DFT results

According to r²SCAN+rVV10, cubic PbS (100) covered by cubic ThN (100) has a closest atomic contact across the interface of 2.85 angstrom.